Simulation summary

Formula	Symmetry	Method	Remark	Result
Ba2Cu(AsO4)2	C2/m	Boltzmann equation in r2SCAN+U	without scattering by spins	lattice thermal conductivity anisotropy κ_max/κ_min at 300 K (r2SCAN+U, BTE) 1.28; lowest directional κL at 300 K (r2SCAN+U, phonon BTE) 1.99 W/(m·K); isotropically averaged lattice contribution to the thermal conductivity at 300 K (DFT+U, r2SCAN functional) 2.27 W/(m·K)
FeTi2O5	Cmcm	Boltzmann equation in r2SCAN+U	without scattering by spins	lattice thermal conductivity anisotropy κ_max/κ_min at 300 K (r2SCAN+U, BTE) 1.12; lowest directional κL at 300 K (r2SCAN+U, phonon BTE) 7.43 W/(m·K); directionally averaged κL at 300 K (BTE, r2SCAN+U) 7.74 W/(m·K); r2SCAN+U direction-averaged lattice thermal conductivity κL for 50 nm grains at 300 K 4.2 W/(m·K)